- CrRh3Ir6 (space group P2_1/m, #11): DFT (r2SCAN) mean atomic volume 13.9 Å³/atom